Formula & Space group & Theory & Remark & Magnetic moment [Bohr magnetons per atom] \\
\hline
Sn3SeS2 & P21/m & vdW-DF-cx & - & 0.00 \\
AlCrSe₃ & #164 & r2SCAN+rVV10 & the magnetic order is undecided & 0.60 \\
manganese tetrachloride & #13 & r2SCAN+rVV10 & - & 0.00 \\
SrMgSn & #62 & DFT (r2SCAN) & - & 0.00 \\